r2SCAN+rVV10 shifted to the HSE06 gap predicts that C20H34N2NiO10 (P-1, no. 2) has a lowest photon energy with direct absorption coefficient α_dir ≥ 1 μm⁻¹ of 4.60 eV, a calculated excess of the optical onset over the energy gap of 0.73 eV, a lowest photon energy with direct absorption coefficient α_dir ≥ 10 μm⁻¹ of 5.64 eV, an α_direct at λ = 589 nm of 0.00 per μm and a η_max of an ideal 0.5 μm thick solar cell (direct transitions only) of 0.0 %.

r2SCAN+rVV10 shifted to the HSE06 gap predicts that C14H14CdCl2N2O4 (P-1) has a lowest photon energy with direct absorption coefficient α_dir ≥ 1 μm⁻¹ of 4.08 eV, a calculated excess of the optical onset over the energy gap of 0.21 eV, a lowest photon energy with direct absorption coefficient α_dir ≥ 10 μm⁻¹ of 4.20 eV, an α_direct at λ = 589 nm of 0.00 per μm and a η_max of an ideal 0.5 μm thick solar cell (direct transitions only) of 0.0 %.

r2SCAN+rVV10 shifted to the HSE06 gap gives CaS2O6 (R3) a lowest photon energy with direct absorption coefficient α_dir ≥ 1 μm⁻¹ of 7.44 eV, a calculated excess of the optical onset over the energy gap of 0.27 eV, a lowest photon energy with direct absorption coefficient α_dir ≥ 10 μm⁻¹ of 7.58 eV, an α_direct at λ = 589 nm of 0.00 per μm and a η_max of an ideal 0.5 μm thick solar cell (direct transitions only) of 0.0 %.

r2SCAN shifted to the HSE06 gap predicts that Sc3(SeO3)4F (P6_3, no. 173) has a lowest photon energy with direct absorption coefficient α_dir ≥ 1 μm⁻¹ of 5.88 eV, a calculated excess of the optical onset over the energy gap of 0.06 eV, a lowest photon energy with direct absorption coefficient α_dir ≥ 10 μm⁻¹ of 5.91 eV, an α_direct at λ = 589 nm of 0.00 per μm and a η_max of an ideal 0.5 μm thick solar cell (direct transitions only) of 0.0 %.

r2SCAN shifted to the HSE06 gap predicts that Ba3CuPtO6 (C2/c, no. 15) has a lowest photon energy with direct absorption coefficient α_dir ≥ 1 μm⁻¹ of 3.26 eV, a calculated excess of the optical onset over the energy gap of 0.04 eV, a lowest photon energy with direct absorption coefficient α_dir ≥ 10 μm⁻¹ of 3.45 eV, an α_direct at λ = 589 nm of 0.00 per μm and a η_max of an ideal 0.5 μm thick solar cell (direct transitions only) of 2.4 %.

r2SCAN shifted to the HSE06 gap gives Rb3ZrF7 (Cm, no. 8) a lowest photon energy with direct absorption coefficient α_dir ≥ 1 μm⁻¹ of 8.53 eV, a calculated excess of the optical onset over the energy gap of 0.40 eV, a lowest photon energy with direct absorption coefficient α_dir ≥ 10 μm⁻¹ of 8.99 eV, an α_direct at λ = 589 nm of 0.00 per μm and a η_max of an ideal 0.5 μm thick solar cell (direct transitions only) of 0.0 %.

r2SCAN+rVV10 shifted to the HSE06 gap gives C9H8MgN2O6 (Cc, no. 9) a lowest photon energy with direct absorption coefficient α_dir ≥ 1 μm⁻¹ of 4.53 eV, a calculated excess of the optical onset over the energy gap of 0.03 eV, a lowest photon energy with direct absorption coefficient α_dir ≥ 10 μm⁻¹ of 4.58 eV, an α_direct at λ = 589 nm of 0.00 per μm and a η_max of an ideal 0.5 μm thick solar cell (direct transitions only) of 0.0 %.

r2SCAN shifted to the HSE06 gap predicts that Zr2ON2 (Cc, no. 9) has a lowest photon energy with direct absorption coefficient α_dir ≥ 1 μm⁻¹ of 3.18 eV, a calculated excess of the optical onset over the energy gap of 0.02 eV, a lowest photon energy with direct absorption coefficient α_dir ≥ 10 μm⁻¹ of 3.42 eV, an α_direct at λ = 589 nm of 0.00 per μm and a η_max of an ideal 0.5 μm thick solar cell (direct transitions only) of 2.9 %.

r2SCAN+rVV10 shifted to the HSE06 gap predicts that C11H10CdN2O5 (P-1) has a lowest photon energy with direct absorption coefficient α_dir ≥ 1 μm⁻¹ of 4.21 eV, a calculated excess of the optical onset over the energy gap of 0.06 eV, a lowest photon energy with direct absorption coefficient α_dir ≥ 10 μm⁻¹ of 4.80 eV, an α_direct at λ = 589 nm of 0.00 per μm and a η_max of an ideal 0.5 μm thick solar cell (direct transitions only) of 0.0 %.

r2SCAN shifted to the HSE06 gap gives Lu3TaO7 (C2221) a lowest photon energy with direct absorption coefficient α_dir ≥ 1 μm⁻¹ of 5.33 eV, a calculated excess of the optical onset over the energy gap of 0.29 eV, a lowest photon energy with direct absorption coefficient α_dir ≥ 10 μm⁻¹ of 5.97 eV, an α_direct at λ = 589 nm of 0.00 per μm and a η_max of an ideal 0.5 μm thick solar cell (direct transitions only) of 0.0 %.

r2SCAN shifted to the HSE06 gap predicts that RbKTeO3 (P321) has a lowest photon energy with direct absorption coefficient α_dir ≥ 1 μm⁻¹ of 4.93 eV, a calculated excess of the optical onset over the energy gap of 0.20 eV, a lowest photon energy with direct absorption coefficient α_dir ≥ 10 μm⁻¹ of 4.98 eV, an α_direct at λ = 589 nm of 0.00 per μm and a η_max of an ideal 0.5 μm thick solar cell (direct transitions only) of 0.0 %.

r2SCAN+U shifted to the HSE06 gap predicts that Li2VF6 (P4_2/mnm, no. 136) has a lowest photon energy with direct absorption coefficient α_dir ≥ 1 μm⁻¹ of 3.62 eV, a calculated excess of the optical onset over the energy gap of 0.17 eV, a lowest photon energy with direct absorption coefficient α_dir ≥ 10 μm⁻¹ of 6.18 eV, an α_direct at λ = 589 nm of 0.00 per μm and a η_max of an ideal 0.5 μm thick solar cell (direct transitions only) of 0.4 %.